DFT results

Th4P3 [Pm-3m, No. 221]
functional: DFT (r2SCAN)
unit cell volume: 194.6 Å³
number of atoms in the cell: 7